First-principles data

Compound & Space group & Case & Functional & Vibrational heat capacity Cv at 298 K from r2SCAN+U harmonic phonons [J/(mol K)] & measured \\
\hline
YNiWO₆ & Pna2₁, #33 & - & r2SCAN+U, harmonic, at constant volume & 168.3 & - \\
potassium tetratitanate (K2Ti4O9) & C2/c, #15 & - & r2SCAN+U, harmonic, at constant volume & 284 & - \\
cupric chromite (CuCr2O4) & I4₁/amd, #141 & - & r2SCAN+U, harmonic, at constant volume & 128.1 & heat capacity = 148.08 J/(mol K) (298 K) \\
Pt₂TiO₆ & P4₂/mnm, #136 & - & r2SCAN+U, harmonic, at constant volume & 159.3 & - \\
VBO4 & P3121 & element: V & r2SCAN+U, harmonic, at constant volume & 90.6 & - \\
Cu₂Ta₄O₁₁ & C2/c, #15 & - & r2SCAN+U, harmonic, at constant volume & 321 & - \\
VSbO₅ & C2/c, #15 & - & r2SCAN+U, harmonic, at constant volume & 124.6 & - \\
La₂CoGaO₆ & R3̄, #148 & - & r2SCAN+U, harmonic, at constant volume & 198 & - \\
lithium metatitanate (Li2TiO3) & Fddd, #70 & - & r2SCAN+U, harmonic, at constant volume & 111.0 & Li2TiO3 (C2/c): heat capacity = 109.65 J/(mol K) (298 K) \\
Mg3WO6 & Pc & - & r2SCAN+U, harmonic, at constant volume & 184 & - \\
ZnV2O6 & Pbcn & - & r2SCAN+U, harmonic, at constant volume & 162.9 & - \\
KVO3 & Pbcm & element: V & r2SCAN+U, harmonic, at constant volume & 95.5 & - \\
2H-CuAlO2 & P63/mmc & - & r2SCAN+U, harmonic, at constant volume & 70.0 & - \\
Ba₂CaCrO₆ & Fm3̄m, #225 & - & r2SCAN+U, harmonic, at constant volume & 206 & - \\
AlWO4 & C2/m & - & r2SCAN+U, harmonic, at constant volume & 102.0 & - \\
vanadyl arsenate (VO(AsO4)) & C2, #5 & - & r2SCAN+U, harmonic, at constant volume & 121.8 & - \\